Computed values

Q: What does DFT-r2SCAN give for CaPdVO₅ in P-1?
A: The volume of the conventional unit cell is 203.2 Å³ and the number of atoms in the cell is 16.

Q: What does r²SCAN+U give for Cr₂Si₅O₁₂ in Cmmm?
A: The volume of the conventional unit cell is 1290 Å³, the number of atoms in the cell is 76 and the volume per atom is 16.98 Å³.

Task: estimate the DFT-r2SCAN result for NdMg₁₂ in I4/mmm.
Answer: volume of the conventional unit cell 620.6 Å³ and number of formula units Z 2

Q: What does DFT (LDA) give for TiNb₃ in P4/nmm?
A: The volume of the unit cell is 133.9 Å³ and the number of formula units Z is 2.

Q: What does DFT-PBEsol give for NbV₂B₆ in R-3m?
A: The unit cell volume (hexagonal axes, Z = 3) is 221.9 Å³.

Q: What does r²SCAN+rVV10 give for BiTeS₄ in C2?
A: The conventional cell volume is 651.8 Å³, the number of atoms in the cell is 24 and the volume per atom is 27.16 Å³.

Q: What does DFT-PBE give for InBP₂ in P-4m2?
A: The unit cell volume (Z = 1) is 72.28 Å³.

Task: estimate the DFT-r2SCAN result for silicon carbide (SiC) in P3.
Answer: cell volume (76 atoms) 788.9 Å³

Task: estimate the r²SCAN+U result for BaSr₁₁Fe₈O₂₄ in Cm.
Answer: volume of the unit cell (88 atoms) 1228 Å³

Task: estimate the DFT-HSE06 result for Ti₅Mo in Cmmm.
Answer: conventional cell volume (Z = 2) 202.3 Å³

Q: What does PET-OMAD-S (machine-learned potential) give for AuGa in I4₁/amd?
A: The volume of the conventional unit cell (8 atoms) is 133.6 Å³.

Q: What does PET-OMAD-S (machine-learned potential) give for ordered Al₂S₀.₅Se₂.₅ in C2/m?
A: The conventional cell volume (20 atoms) is 405.6 Å³.

Q: What does DFT-r2SCAN give for PaGe in P6₃/mmc?
A: The unit cell volume (Z = 4) is 204.2 Å³.

Q: What does DFT-PBEsol give for ordered Mg₀.₅Cd₀.₅S in P4/mmm?
A: The unit-cell volume is 74.97 Å³ and the number of atoms in the cell is 4.

Task: estimate the DFT-PBE result for Sc₂Sn₂O₇ in Fd-3m.
Answer: conventional cell volume 1067 Å³ and number of formula units Z 8

Task: estimate the MACE-MPA-0 (machine-learned potential) result for Al5InP4As2 in Cm.
Answer: conventional cell volume 537.3 Å³, number of formula units Z 2 and volume per atom 22.39 Å³